First-principles data

## Zr2PtSb4 (P21/m)
PET-MAD, harmonic, on a structure that the potential relaxed and DFT didn't results
ratio of the lowest phonon gap's upper edge to its lower (1 if there is no gap) by a learned potential: 1
zero-point energy by a learned potential: 23.7 meV per atom
vibrational entropy at 298 K by a learned potential: 276.5 J/(mol K)

## Fe2SiTi (Fm-3m)
a learned potential, harmonic, on a structure that the potential relaxed and DFT didn't results
ratio of the lowest phonon gap's upper edge to its lower (1 if there is no gap) by a learned potential: 1
zero-point energy by a learned potential: 53.6 meV per atom
vibrational entropy at 298 K by a learned potential: 78.4 J/(mol K)

## GeHfIr4Sb3Ti3 (P-4m2)
a learned potential, harmonic, on a structure that the potential relaxed and DFT didn't results
ratio of the lowest phonon gap's upper edge to its lower (1 if there is no gap) by a learned potential: 1
zero-point energy by a learned potential: 32.2 meV per atom
vibrational entropy at 298 K by a learned potential: 386 J/(mol K)

## BaSrGaSbO6 (F-43m)
a learned potential, harmonic, on a structure that the potential relaxed and DFT didn't results
ratio of the lowest phonon gap's upper edge to its lower (1 if there is no gap) by a learned potential: 1.02
zero-point energy by a learned potential: 59.4 meV per atom
vibrational entropy at 298 K by a learned potential: 222 J/(mol K)